Within DFT-r2SCAN, La3Cu3Ga (Cmcm) is found to have an abs. cross section per particle volume (small sphere in water, 400–700 nm) of 23 μm²/μm³ and an abs. cross section per particle volume (small sphere in water, 700–1350 nm) of 4.2 μm²/μm³.